Computed values

DFT-HSE06 run on InGaZnO4 (indium gallium zinc oxide) (P2/m), complex formed by Sn substituting for In and Sn substituting for Ga (SnIn–SnGa), an ordered alloy finished: pairing energy (isolated defects minus complex) for Sn(Ga)⁺ + Sn(In)⁺ → (Sn(Ga)–Sn(In))²⁺ = -0.34 eV
r2SCAN+rVV10 run on HfTeSe (C2/m) finished: depth of the monolayer conduction band minimum below the vacuum level = 4.83 eV, monolayer thickness excluding van der Waals radii = 3.58 Å, layer strain upon isolation from the bulk = 0.0 %, layer-to-layer distance in the crystal = 6.56 Å, shortest interatomic distance between layers = 3.89 Å
PET-OMat-S (machine-learned potential) run on CsSbO2 (C2/c) finished: atomic volume = 26 Å³ per atom
DFT-r2SCAN run on lanthanum ruthenium silicide (La3Ru2Si4) (C2/m) finished: per-atom electron population of the occupied La(5d) states = 2.2, centroid of the occupied La 5d PDOS (EF = 0) = -2.31 eV, per-atom electron population of the occupied La(4f) states = 0.2, centroid of the occupied La 4f PDOS (EF = 0) = -1.63 eV, per-atom electron population of the occupied Ru(4d) states = 7.5, centroid of the occupied Ru 4d PDOS (EF = 0) = -2.44 eV
DFT-r2SCAN run on ordered Sr0.2Ca0.8Au (P4/mmm) finished: atomic volume = 24 Å³ per atom
DFT-HSE06 run on K4GeSe4 (P-43n), Sb substituting for Ge (SbGe), site 6c at 0.25 0.5 0 finished: (+/0) donor level above the valence band = 1.82 eV, (+/0) donor level below the conduction band = 1.41 eV, (0/-) acceptor level above the valence band = 2.50 eV, (0/-) acceptor level below the conduction band = 0.73 eV
r2SCAN with HSE06 band edges run on YSc3O6 (Ia-3), Mg on Sc's site, in the growth that favours it most finished: formation energy at the VBM for charge state +1 = 0.96 eV, formation energy at the VBM for charge state 0 = 1.68 eV, formation energy at the VBM for charge state -1 = 2.75 eV
DFT-r2SCAN run on niobium silicide (Nb2Si) (I4/mcm) finished: rms electron speed at EF = 0.34 ×10⁶ m/s, electron–phonon coupling-weighted log-average phonon energy ħω_log = 18 meV, coupling-weighted RMS phonon energy = 22 meV, electron-phonon coupling constant λ times mean square phonon energy = 190 meV², energy below which phonons contribute 50% of the EPC constant λ = 18 meV, maximum phonon energy = 52 meV
DFT-r2SCAN run on Zr-Zn-Ga compound Zr6ZnGa (P4/mmm) finished: optical absorption per unit volume of a small spherical particle in water between 400 and 700 nm = 15 μm²/μm³, optical absorption per unit volume of a small spherical particle in water between 700 and 1350 nm = 3.8 μm²/μm³
r2SCAN with HSE06 band edges run on Ge3N4 (P31c), P on N's site, site 6c at 0.0 0.68 0.04, in equilibrium with the phases into which the crystal would decompose (remark: further charges may be stable) finished: formation energy at the VBM for charge state +2 = 1.56 eV, formation energy at the VBM for charge state +1 = 2.28 eV, formation energy at the VBM for charge state 0 = 2.91 eV, formation energy at the VBM for charge state -2 = 11.39 eV
DD-RSH-CAM run on Ba3CaSi2 (Ibam), Li on Ca's site finished: (0/-) acceptor level above the valence band = 0.00 eV, (0/-) acceptor level below the conduction band = 0.23 eV
PBEsol+D3(BJ) run on H4GeNCl3 (R3), at 1 GPa finished: frequency of the lowest Γ-point optical mode (negative values denote imaginary frequencies) = 65.72 1/cm
DFT-r2SCAN run on Mn-Cu compound MnCu7 (Fm-3m) finished: B0 = 149 GPa
DFT-r2SCAN run on Li-Sc-Cd compound Li3ScCd4 (P4/mmm) finished: density of states at the Fermi level = 0.46 per eV per atom
r2SCAN+U run on TlCe(CO3)2 (C2/c) finished: site-resolved magnetic moment (Ce) = 0.95 μ_B
DFT-r2SCAN run on V-W-Co compound VWCo6 (P-6m2) finished: real part of the dielectric function at 633 nm = 11, Im(ε) at 633 nm = 58